Ba2SnTiO6 in #225 by PBE+U -> volume of the conventional unit cell (40 atoms) 556.3 Å³
Zr3O in #182 by MS1 -> unit cell volume 143.7 Å³, number of atoms in the cell 8
CaSnTeO6 in P312 by PET-MAD-S 1.6 (machine-learned potential) -> conventional cell volume (9 atoms) 121.6 Å³
Mn5Fe in #65 by MEAM (force field) -> volume of the conventional unit cell (12 atoms) 148.4 Å³, volume per atom 12.37 Å³
SnMo2O8 in #164 by r²SCAN+rVV10 -> cell volume V 167.4 Å³, number of formula units Z 1, volume per atom 15.22 Å³
Mg4ZnO5 in #139 by hybrid DFT (HSE06) -> unit cell volume 187.6 Å³, number of atoms in the cell 20
cubic LaCuO3 by r²SCAN+U -> unit cell volume (5 atoms) 56.85 Å³
CdZn3Se3Te in P3m1 by WC -> unit cell volume (8 atoms) 200.0 Å³